Simulation summary

r2SCAN+U gives Mg$_{13}$Mn$_{17}$O$_{48}$ (P$\bar{1}$, no. 2) a largest atomic moment of 2.60 μB, a magnetisation of 0.69 T and a lead of parallel spins over the best other order of 2 meV per magnetic atom.